Computed values

GAM gives trigonal CdSnSe [P3m1, no. 156] a unit cell volume of 102.5 Å³, a number of atoms in the cell of 3 and a volume per atom of 34.17 Å³.
DFT-LDA gives rhombohedral InSbSeTe2 [R3m, no. 160] a unit cell volume (hexagonal axes) of 430.3 Å³ and a number of formula units Z of 3.